Calculated properties

crystal, symmetry, case, method, remark, result
tetragonal SrCa2BiN, "P4/mmm, No. 123", at T = 300 K, r2SCAN+rVV10, -, lattice thermal conductivity κ_L of an individual 100 nm crystallite along the a axis 3.8 W m-1 K-1; κ_L along b in a single 100 nm grain 3.8 W m-1 K-1; κ_L ∥ c (within one 100 nm grain) 2.7 W m-1 K-1
tetragonal Ba2Pt4Zn3Ga, "P-4m2, No. 115", -, r²SCAN, -, main component V_zz of the EFG tensor at Ba 2.01 ×10²¹ V/m²; EFG asymmetry parameter η at the Ba site 0.63; Ba quadrupolar coupling magnitude 11.5 MHz; frequency of the uppermost Ba NQR line 6.09 MHz; main component V_zz of the EFG tensor at Ga 0.04 ×10²¹ V/m²
orthorhombic NiZn2, "Pnma, No. 62", -, r²SCAN, -, ε_2 at 3 eV excluding the intraband (Drude) term 15; ε_2 at 5 eV excluding the intraband (Drude) term 7.1
RhAsP, P21/c, holes, r2SCAN + spin-orbit coupling, "The undoped crystal's own electrons and holes change the coefficient by 10 μV/K or more up to 10¹⁸ per cm³ at 600 K and up to 10¹⁹ at 900 K, and the second set's often at heavier doping and lower temperature too. Those values hang on the gap, and on giving electrons and holes the same relaxation time. r2SCAN usually makes a gap too narrow. HSE06 gives these bands a gap of 0.87 eV", "(PF/τ)_max (300 K, abs(S) ≥ 100 μV/K) 11 ×10¹⁰ W/(m K² s)"